First-principles data

Mo2TaO6 [P4_2nm] / r2SCAN+U / shortest Ta–O bond length 1.97 Å / shortest Mo–O bond length 2.01 Å
AuSrAs [P-6m2], at p = 1 GPa / GGA-PBEsol / near-Fermi-level density of states (DOS, window half-width ≈ 0.2 eV) 0.159 states/eV per atom
Y4S3 [C2/m] / r²SCAN / ΔH_f -1.9 eV per atom
C12H6Br2Cu2FeN8 [C2/c] / HSE / theoretical E_g^dir 2.41 eV / theoretical electronic band gap E_g with SOC included 2.32 eV
Fm-3m Ag(110) on P63mc InN(11-20) / r2SCAN+rVV10 / shortest interatomic distance across the interface 2.21 Å / interface dipole potential step ΔV -0.539 eV
Sn2Cu2Ca3P4 [P-3m1] / r2SCAN+rVV10 / ε_1 at 633 nm 20 / imaginary part of the dielectric function at 633 nm 4.5
WNb2ZrC4 [C2/m] / SevenNet-l3i5 (machine-learned potential) (remark: without LO-TO splitting) / highest optical phonon frequency at Γ 664 cm-1
Cu2SrO2 [I4_1/amd], strontium self-interstitial, at the chemical potential limit most favorable to the defect / r2SCAN with HSE06 band edges (remark: further charges may be stable) / formation energy at the VBM for charge state +2 -0.17 eV / formation energy at the VBM for charge state +1 2.33 eV / formation energy at the VBM for charge state 0 5.00 eV
Sn3S2Se2Te2 [P3m1], on the lattice of Pt3S2Se2Te2 / r2SCAN+D3(BJ) / near-Fermi-level density of states (DOS, window half-width ≈ 0.2 eV) 0.211 states/eV per atom
1L PtSe2 on a TaC(100) electrode / r2SCAN+rVV10 / work per unit area to rigidly separate the interface 1.168 J/m2 / vertical distance between the monolayer and the surface 2.729 Å / work function Φ of the contact 3.651 eV / vacuum level (VL) shift due to the added sheet 1.009 eV
MnNi3 on c-BN(001) / r2SCAN with HSE06 band edges (remark: this method failed its lab check) / n-type Schottky barrier 3.54 eV / p-type Schottky barrier 2.24 eV
BeSiAsP [I2_12_12_1], lithium at the beryllium position / DD-RSH-CAM / acceptor level (-/0) above E_v 0.07 eV / acceptor level (-/0) below E_c 1.53 eV
Mo3TaS8 [Imm2], using the TaMo3Se8 cell parameters / mTASK / near-Fermi-level density of states (DOS, window half-width ≈ 0.4 eV) 0.208 states/eV per atom
TcRaO3 [P6_3/mmc] / r²SCAN / theoretical E_g^dir 1.78 eV / theoretical electronic band gap E_g with SOC included 1.67 eV
diamond cubic Si [Fd-3m], Ga on Si's site next to Se on Si's site / HSE / E_bind (Fermi level at the valence band maximum, > 0 is attractive) 1.43 eV / E_bind (Fermi level in the middle of the gap, > 0 is attractive) 1.40 eV / E_bind (Fermi level at the conduction band minimum, > 0 is attractive) 0.77 eV / E_bind (neutral pair from neutral constituents, > 0 is attractive) 1.91 eV
TiTa5N6 [Imm2] / GGA-PBEsol / K_0 321 GPa